| Formula | Symmetry | Functional | Result |
|---|---|---|---|
| Ni3Ti-type ZrPd3 | - | optB86b-vdW | cell volume (16 atoms) 255.4 Å³ |
| Zr3TaN | #221 | HISS+SOC | volume of the unit cell 90.28 Å³; number of atoms in the cell 5; volume per atom 18.06 Å³ |
| cuprite cuprous oxide | - | GGA-PBEsol | cell volume (Z = 2) 75.38 Å³ |
| Ba2BiInO6 | Fm-3m | r²SCAN | conventional cell volume (Z = 4) 606.0 Å³ |